DFT results

compound & symmetry & case & method & remark & result \\
\hline
As1 Ba1 Pt2 & #122 & -1% strain applied along the [110] axis & DFT (LDA) & - & volume 26 Å³ per atom \\
amorphous SnSbSe (atomic ratio Sn:Sb:Se = 6:59:35) & - & - & r2SCAN+rVV10 & a learned potential made the glass; this method failed its lab check; its conductivities tend to be low & Allen-Feldman thermal conductivity at 300 K 0.176 W/(m K); thermal diffusivity at 300 K 0.134 mm²/s \\
BaMgO2 & Cmcm & Mg vacancy & r2SCAN with HSE06 band edges & - & emission width at 300 K (electron capture at charge -1) 0.55 eV \\
In5 Mg1 Sn1 & #123 & - & DFT-r2SCAN & - & reflectance (450 nm) 84 %; reflectance (550 nm) 86 %; reflectance (633 nm) 86 %; reflectance (650 nm) 86 % \\
Ga1 Lu2 O7 Sb1 & #74 & - & DFT-r2SCAN & - & volume 12 Å³ per atom \\
Ba2 Mg1 Pt3 Sn4 & #115 & - & DFT-r2SCAN & - & resistivity times mean free path along worst axis 28.5 ×10⁻¹⁶ Ω m² \\
Ir2 Tm1 & #227 & - & DFT-r2SCAN & - & wavelength (dip in reflectance) 720 nm; reflectance (dip in reflectance) 61 % \\
V6Cr5Ir & Immm & - & DFT-r2SCAN & - & energy of formation -0.2 eV per atom \\
Au4 Cd5 Cs2(111) surface & #69 & - & DFT-r2SCAN & - & work function 2.8 eV \\
Ca1 Cl6 K1 Sb1 & #149 & - & r2SCAN shifted to the HSE06 gap + spin-orbit coupling & - & refractive index at 589 nm (across c) 1.91; refractive index at 589 nm (along c) 1.88 \\
Fe3Ge & Pmmn & - & DFT-r2SCAN & - & site moments (Ge) -0.09 μB \\
KNiAl₂(PO₄)₃·2H₂O & #15 & - & r2SCAN+U shifted to the HSE06 gap & - & refractive index at long wavelengths 1.57; electronic permittivity 2.46; refractive index at 589 nm 1.58; birefringence at long wavelengths 0.031; birefringence at 589 nm 0.032; Abbe number 82 \\
Br1 Cl5 Li6 & #12 & - & DFT-r2SCAN & - & mean Bader charge (Li) 0.91 e; mean Bader charge (Br) -0.89 e; mean Bader charge (Cl) -0.92 e \\
Cs1 Hg2 & #74 & spin-paired calculation & DFT-r2SCAN & - & energy of formation -0.3 eV per atom \\
C₄H₂OS₄ & #14 & - & r2SCAN+rVV10 & - & mean Bader charge (C) 0.01 e; mean Bader charge (H) 0.11 e; mean Bader charge (O) -1.19 e; mean Bader charge (S) 0.23 e \\
Al2 Ga3 N4 P1 & #160 & biaxial ε∥ = -0.5%, (101̄0) plane & DFT-r2SCAN & - & lowest optical phonon at the zone centre (negative if imaginary) 71.21 cm⁻¹ \\
As1 Ge1 Hf2 & #166 & - & DFT-r2SCAN & - & quadrupole coupling size (Ge) 0.593 MHz; highest NQR line (Ge) 0.099 MHz; field gradient Vzz (As) -0.36 ×10²¹ V/m²; field gradient's asymmetry (As) 0.00; quadrupole coupling size (As) 2.73 MHz; highest NQR line (As) 1.37 MHz \\
As1 P1 Pt1 & #198 & electrons as charge carriers & HSE06 + spin-orbit coupling & - & Seebeck coefficient at 300 K (doping 1e+18 per cm³) -394 μV/K; Seebeck coefficient at 300 K (doping 1e+19 per cm³) -207 μV/K; Seebeck coefficient at 300 K (doping 1e+20 per cm³) -78 μV/K; Seebeck coefficient at 300 K (doping 1e+21 per cm³) -58 μV/K \\
amorphous In₁₇.₈Sn₁₄.₂Si₄.₄O₆₃.₇ & - & - & r2SCAN+rVV10 & a learned potential made the glass; this method failed its lab check; its conductivities tend to be low & Allen-Feldman thermal conductivity (100 K) 0.415 W/(m K); Allen-Feldman thermal conductivity (150 K) 0.545 W/(m K); Allen-Feldman thermal conductivity (200 K) 0.632 W/(m K); Allen-Feldman thermal conductivity (250 K) 0.693 W/(m K); Allen-Feldman thermal conductivity (400 K) 0.786 W/(m K); Allen-Feldman thermal conductivity (500 K) 0.814 W/(m K) \\
Ba7 O24 Sr1 Ti8 & #107 & O vacancy defect (Vac_O), Wyckoff 8d, x = 0.25, y = 0, z = 0.87, optimal growth conditions for forming this defect & r2SCAN with HSE06 band edges & further charges may be stable; By its imaginary polar vibration the perfect crystal would distort at 0 K, and these numbers are for the undistorted form & formation energy with Fermi level in mid gap -2.80 eV \\
In2GeTe & I-42d & (110) surface & r2SCAN+rVV10 & - & surface semilocal electron affinity 4.57 eV; surface semilocal ionisation energy 4.82 eV \\
H3 Pd1 Rb1 & #194 & - & DFT-r2SCAN & - & permittivity at 633 nm (ε1) -0.13; permittivity at 633 nm (ε2) 0.30 \\
CoPd3In2 & Cm & - & DFT-PBEsol & - & density 10.71 g/cm³; mean distance to the nearest neighbour 2.654 Å; lattice constant a 12.09 Å; lattice constant b 3.894 Å; lattice constant c 8.003 Å; β of the conventional cell 91.35 ° \\
osmium/gallium arsenide (001) Schottky junction & - & - & r2SCAN with HSE06 band edges & this method failed a lab check: a barrier's change between two contacts on one III–V crystal; this method failed a lab check: a barrier's change between two nitrides or other such compounds on Si or Ge & electron barrier 0.48 eV; hole barrier 0.74 eV \\